According to r2SCAN+rVV10, the scheelite calcium tungstate (001)/hexagonal cadmium selenide (11-20) interface has an ideal work of separation of 0.519 J/m^2, a d_min (film–substrate) of 2.39 Å and an interfacial dipole energy of -0.366 eV. According to r2SCAN+rVV10, Cmcm TiSi2(001) on R3m MoS2(0001) has a d_min (film–substrate) of 2.55 Å and an interfacial dipole energy of -0.19 eV. At the DFT-r2SCAN level, Mg2TiTaN4 in P2/m shows an unscreened plasma frequency of 4.17 eV, a √⟨v_F²⟩ of 5.15 ×10⁵ m/s, a ρ0 × λ of 15.3 ×10⁻¹⁶ Ω m², a lowest Drude plasma frequency of 2.91 eV, a ħω_p (max) of 4.85 eV and a figure of merit ρλ along the optimal transport axis of 11.8 ×10⁻¹⁶ Ω m². At the r2SCAN+rVV10 level, monoclinic Ga2 I8 Sr1 in C2/m, no. 12 shows a nearest-neighbour bond length d(Ga–I) of 2.53 Å and a nearest-neighbour bond length d(Sr–I) of 3.25 Å. At the DFT-r2SCAN level, monoclinic B1 Ni8 P2 in C2/m, no. 12 shows a zz component of the B electric-field-gradient tensor in its principal axis system of -0.29 ×10²¹ V/m², an asymmetry parameter of the electric field gradient at B of 0.19, a B NQCC (absolute value) of 0.281 MHz, a maximum boron nuclear quadrupole resonance (NQR) frequency of 0.141 MHz, a zz component of the P electric-field-gradient tensor in its principal axis system of -1.63 ×10²¹ V/m² and an asymmetry parameter of the electric field gradient at P of 0.17. At the DFT-r2SCAN level, sanbornite (barium disilicate) (600 K) shows a median mean free path of heat-carrying phonons of 1.3 nm, a median group velocity of heat-carrying phonons of 2.4 km s⁻¹ and a median relaxation time τ of the heat carriers of 0.67 ps. At the DFT-r2SCAN level, monoclinic Cl8 N1 Sc5 in C2/m, no. 12 shows an avg. Bader charge (Sc) of 1.68 e, an avg. Bader charge (N) of -2.17 e and an avg. Bader charge (Cl) of -0.78 e. According to r2SCAN+rVV10, spinel Rb2Hg(CN)4 has a ratio of bulk modulus to shear modulus of 7.89, a compressional wave velocity of 2.69 km s⁻¹, a transverse elastic wave velocity vt of 0.88 km s⁻¹, a mean sound speed of 1.01 km s⁻¹, a T_Debye of 102 K and a minimum phonon thermal conductivity of 0.29 W/mK.